First-principles data

| compound | space group | functional | result |
|---|---|---|---|
| CdCaOTe | P6<sub>3</sub>mc, No. 186 | hybrid DFT (HSE06) | C13 33.28 GPa; C33 79.13 GPa; C44 22.67 GPa; ν (Hill average) 0.302; polycrystalline longitudinal sound velocity 3.970 km s⁻¹; shear sound speed (polycrystalline) 2.114 km s⁻¹ |
| ZnAuNi<sub>2</sub> | P4/mmm, No. 123 | DFT (r2SCAN) | C13 155.2 GPa; C33 226.0 GPa; C44 105.0 GPa; maximum local spin moment 0.396 Bohr magnetons; ν (Hill average) 0.331; polycrystalline longitudinal sound velocity 4.673 km s⁻¹ |
| HfLu<sub>2</sub>SrO<sub>6</sub> | R-3, No. 148 | DFT (r2SCAN) | C13 61.63 GPa; C33 192.3 GPa; C44 56.40 GPa; ν (Hill average) 0.277; polycrystalline longitudinal sound velocity 5.196 km s⁻¹; shear sound speed (polycrystalline) 2.886 km s⁻¹ |
| AgMgSr<sub>2</sub> | R3m, No. 160 | DFT (PBEsol) | C13 12.03 GPa; C33 19.71 GPa; C44 8.45 GPa; unscreened plasma energy averaged over polarisation directions 4.081 eV; in-plane Drude plasma frequency 4.226 eV; unscreened plasma frequency along c 3.775 eV |
| AuYO<sub>2</sub> | R-3m, No. 166 | DFT (PBEsol) | C13 100.5 GPa; C33 290.8 GPa; C44 8.88 GPa; ν (Hill average) 0.394 |
| AlZr<sub>2</sub>Mg | P4/mmm, No. 123 | BEEF-vdW | C13 50.32 GPa; C33 125.5 GPa; C44 62.57 GPa; ν (Hill average) 0.278; polycrystalline longitudinal sound velocity 5.393 km s⁻¹; shear sound speed (polycrystalline) 2.991 km s⁻¹ |
| In<sub>2</sub>CaSe<sub>4</sub> | I422, No. 97 | DFT (PBEsol) | C13 17.41 GPa; C33 99.31 GPa; C44 16.11 GPa; ν (Hill average) 0.302; polycrystalline longitudinal sound velocity 3.262 km s⁻¹; shear sound speed (polycrystalline) 1.737 km s⁻¹ |
| InMnHf<sub>2</sub> | P4/mmm, No. 123 | AM05 | C13 109.0 GPa; C33 120.8 GPa; C44 64.25 GPa; ν (Hill average) 0.319; polycrystalline longitudinal sound velocity 4.045 km s⁻¹; shear sound speed (polycrystalline) 2.084 km s⁻¹ |
| ZnCo<sub>2</sub>W | P4/mmm, No. 123 | DFT (r2SCAN) | C13 183.4 GPa; C33 290.3 GPa; C44 157.0 GPa; ν (Hill average) 0.293; polycrystalline longitudinal sound velocity 5.504 km s⁻¹; shear sound speed (polycrystalline) 2.977 km s⁻¹ |
| Mn4CuC2As | P-6m2 | DFT (PBEsol) | C13 143.8 GPa; C33 274.6 GPa; C44 84.30 GPa; maximum local spin moment 2.049 Bohr magnetons; ν (Hill average) 0.306; polycrystalline longitudinal sound velocity 6.268 km s⁻¹ |
| YPtP | P-6m2 | DFT (r2SCAN) | C13 79.69 GPa; C33 167.4 GPa; C44 56.81 GPa; ν (Hill average) 0.320; polycrystalline longitudinal sound velocity 4.834 km s⁻¹; shear sound speed (polycrystalline) 2.486 km s⁻¹ |
| ordered Al<sub>2</sub>CS<sub>0.5</sub>Se<sub>0.5</sub> | I-4, No. 82 | DFT (r2SCAN) | C13 87.90 GPa; C33 172.4 GPa; C44 100.6 GPa; ν (Hill average) 0.244; polycrystalline longitudinal sound velocity 8.149 km s⁻¹; shear sound speed (polycrystalline) 4.744 km s⁻¹ |